Simulation summary

r²SCAN with HSE06 band edges run on Li2O (Fm-3m), O vacancy, in the growth that favours it most (remark: further charges may be stable) finished: formation energy at the VBM for charge state +2 = -4.55 eV, formation energy at the VBM for charge state +1 = -2.44 eV, formation energy at the VBM for charge state 0 = 1.35 eV
r²SCAN+rVV10 run on C13H23BN2 (P2_1) finished: calculated energy band gap = 4.25 eV
r2SCAN meta-GGA run on Li3TaO4 (I4/mmm) finished: Ta 5d orbital occupancy per atom = 2.4, centre of gravity of the occupied Ta 5d states with respect to the top of the valence band = -3.97 eV, O 2p orbital occupancy per atom = 5.1, centre of gravity of the occupied O 2p states with respect to the top of the valence band = -2.37 eV
HSE06 + spin-orbit coupling run on orthorhombic MgSiN2, holes finished: S at carrier concentration 1e+18 cm⁻³ and T = 900 K = 783 μV/K, S at carrier concentration 1e+19 cm⁻³ and T = 900 K = 585 μV/K, S at carrier concentration 1e+20 cm⁻³ and T = 900 K = 387 μV/K, S at carrier concentration 1e+21 cm⁻³ and T = 900 K = 196 μV/K